With r2SCAN with hybrid band edges, we obtain for amorphous Sr0.7Hf0.3O1.3 on Si (remark: a learned potential made the glass; this method failed its lab check) an electron barrier of 1.361 eV and a hole barrier of 2.845 eV.